Simulation summary

Q: What does r²SCAN give for Ti₁₂Sn₃Sb in No. 47?
A: The field gradient Vzz (Sb) is 0.02 ×10²¹ V/m².

Task: estimate the r²SCAN result for MgIr2Si2 in P4/nmm.
Answer: field gradient Vzz (Mg) 0.60 ×10²¹ V/m², field gradient's asymmetry (Mg) 0.00, quadrupole coupling size (Mg) 2.91 MHz and highest NQR line (Mg) 0.872 MHz

Task: estimate the r²SCAN result for Mg₂Au₂In in No. 127.
Answer: field gradient Vzz (Mg) 1.31 ×10²¹ V/m², field gradient's asymmetry (Mg) 0.48, quadrupole coupling size (Mg) 6.31 MHz, highest NQR line (Mg) 1.82 MHz, field gradient Vzz (In) 12.0 ×10²¹ V/m² and field gradient's asymmetry (In) 0.00

Task: estimate the r²SCAN result for BaSrAg₂O₄ in No. 139.
Answer: field gradient Vzz (Sr) -1.98 ×10²¹ V/m², field gradient's asymmetry (Sr) 0.00, quadrupole coupling size (Sr) 14.6 MHz, highest NQR line (Sr) 2.44 MHz, field gradient Vzz (O) 16.1 ×10²¹ V/m² and field gradient's asymmetry (O) 0.25

Q: What does r²SCAN+U give for CuMg₂Nb₂O₈ in No. 15?
A: The field gradient Vzz (Cu) is 22.3 ×10²¹ V/m², the field gradient's asymmetry (Cu) is 0.00, the quadrupole coupling size (Cu) is 119 MHz, the highest NQR line (Cu) is 59.3 MHz, the field gradient Vzz (Mg) is 1.39 ×10²¹ V/m² and the field gradient's asymmetry (Mg) is 0.47.

Q: What does r²SCAN give for Zr₂RuPt₅ in No. 55?
A: The field gradient Vzz (Zr) is 0.39 ×10²¹ V/m², the quadrupole coupling size (Zr) is 1.65 MHz and the highest NQR line (Zr) is 0.462 MHz.

Q: What does r²SCAN give for Au3In2Sb in Cmcm?
A: The field gradient Vzz (In) is 3.58 ×10²¹ V/m², the field gradient's asymmetry (In) is 0.27, the quadrupole coupling size (In) is 66.8 MHz, the highest NQR line (In) is 11.1 MHz, the field gradient Vzz (Sb) is -8.32 ×10²¹ V/m² and the field gradient's asymmetry (Sb) is 0.19.

Q: What does r²SCAN give for Mg2Ag2In in C2/c?
A: The field gradient Vzz (In) is -4.51 ×10²¹ V/m², the field gradient's asymmetry (In) is 0.86, the quadrupole coupling size (In) is 84.2 MHz and the highest NQR line (In) is 13.1 MHz.

Q: What does r²SCAN give for Hf3Zr3CoGa2 in P-62m?
A: The field gradient Vzz (Ga) is 9.03 ×10²¹ V/m², the field gradient's asymmetry (Ga) is 0.00, the quadrupole coupling size (Ga) is 37.3 MHz and the highest NQR line (Ga) is 18.7 MHz.

Q: What does r²SCAN give for Hf4AuSiC2 in P-6m2?
A: The field gradient Vzz (Si) is -7.75 ×10²¹ V/m², the field gradient's asymmetry (Si) is 0.00 and the field gradient's asymmetry (C) is 0.00.

Q: What does r²SCAN give for Co3RhPt4 in Pmma?
A: The field gradient Vzz (Rh) is -4.05 ×10²¹ V/m² and the field gradient's asymmetry (Rh) is 0.43.

Task: estimate the r²SCAN result for Ce₃Ir₂Cu₂Si₄ in No. 71.
Answer: field gradient Vzz (Cu) 5.74 ×10²¹ V/m², quadrupole coupling size (Cu) 30.5 MHz and highest NQR line (Cu) 15.3 MHz

Task: estimate the r²SCAN result for Sr₄RuO₆ in No. 167.
Answer: field gradient Vzz (Ru) -19.7 ×10²¹ V/m², field gradient's asymmetry (Ru) 0.00, quadrupole coupling size (Ru) 219 MHz, highest NQR line (Ru) 65.8 MHz, field gradient Vzz (O) 6.83 ×10²¹ V/m² and field gradient's asymmetry (O) 0.53

Q: What does r²SCAN give for Zr3InC in Cmcm?
A: The field gradient Vzz (In) is 16.8 ×10²¹ V/m², the field gradient's asymmetry (In) is 0.58, the quadrupole coupling size (In) is 313 MHz, the highest NQR line (In) is 50.7 MHz, the field gradient Vzz (C) is 0.41 ×10²¹ V/m² and the field gradient's asymmetry (C) is 0.08.

Q: What does r²SCAN give for UPdSi in No. 62?
A: The field gradient Vzz (Pd) is 2.99 ×10²¹ V/m², the field gradient's asymmetry (Pd) is 0.43, the quadrupole coupling size (Pd) is 47.7 MHz, the highest NQR line (Pd) is 13.8 MHz, the field gradient Vzz (Si) is 1.17 ×10²¹ V/m² and the field gradient's asymmetry (Si) is 0.18.

Task: estimate the r²SCAN result for Ba₄Ag₂Au₅ in No. 10.
Answer: field gradient Vzz (Ag) 9.80 ×10²¹ V/m² and field gradient's asymmetry (Ag) 0.12

Task: estimate the r²SCAN+U result for K₃Cu₂NiF₉ in No. 5.
Answer: field gradient Vzz (Cu) -23.6 ×10²¹ V/m², field gradient's asymmetry (Cu) 0.86, quadrupole coupling size (Cu) 126 MHz, highest NQR line (Cu) 70.2 MHz, field gradient Vzz (Ni) 0.45 ×10²¹ V/m² and field gradient's asymmetry (Ni) 0.44

Q: What does r²SCAN give for YCoC in No. 123?
A: The field gradient Vzz (Y) is 15.0 ×10²¹ V/m², the field gradient's asymmetry (Y) is 0.00, the field gradient Vzz (Co) is -8.21 ×10²¹ V/m², the field gradient's asymmetry (Co) is 0.00, the quadrupole coupling size (Co) is 83.3 MHz and the highest NQR line (Co) is 17.9 MHz.

Q: What does r²SCAN give for Y₂Ru₄IrB₄ in No. 69?
A: The field gradient Vzz (Y) is -9.35 ×10²¹ V/m², the field gradient's asymmetry (Y) is 0.47, the field gradient Vzz (B) is 1.05 ×10²¹ V/m², the quadrupole coupling size (B) is 1.03 MHz and the highest NQR line (B) is 0.531 MHz.

Task: estimate the r²SCAN+U+rVV10 result for Ag5CrBr8 in Cmmm.
Answer: field gradient Vzz (Cr) 0.60 ×10²¹ V/m², field gradient's asymmetry (Cr) 0.15, quadrupole coupling size (Cr) 2.18 MHz and highest NQR line (Cr) 1.10 MHz

Q: What does r²SCAN give for MgAg₄Ga₂ in No. 70?
A: The field gradient Vzz (Mg) is 0.70 ×10²¹ V/m², the field gradient's asymmetry (Mg) is 0.15, the quadrupole coupling size (Mg) is 3.39 MHz, the highest NQR line (Mg) is 1.01 MHz, the field gradient Vzz (Ag) is 3.92 ×10²¹ V/m² and the field gradient's asymmetry (Ag) is 0.79.

Q: What does r²SCAN+U give for lammerite (Cu3(AsO4)2) in P21/c?
A: The field gradient Vzz (As) is -5.92 ×10²¹ V/m², the field gradient's asymmetry (As) is 0.81, the quadrupole coupling size (As) is 44.5 MHz and the highest NQR line (As) is 24.6 MHz.

Task: estimate the r²SCAN result for La6Zn5Bi in Cmmm.
Answer: field gradient Vzz (Bi) -13.3 ×10²¹ V/m², field gradient's asymmetry (Bi) 0.44, quadrupole coupling size (Bi) 135 MHz and highest NQR line (Bi) 22.2 MHz

Q: What does r²SCAN give for AuInGeS3 in Cmcm?
A: The field gradient Vzz (In) is 9.40 ×10²¹ V/m², the field gradient's asymmetry (In) is 0.06, the quadrupole coupling size (In) is 175 MHz, the highest NQR line (In) is 29.2 MHz, the field gradient Vzz (Ge) is 10.6 ×10²¹ V/m² and the field gradient's asymmetry (Ge) is 0.45.